Calculated properties

C5Ge3Si2 (Cm, No. 8) by GFN1-xTB (tight binding) → unit cell volume 242.8 Å³, number of formula units Z 2
Ca2Pt3CuGe4 (P-4m2) by DFT-r2SCAN → unit cell volume 185.1 Å³, number of formula units Z 1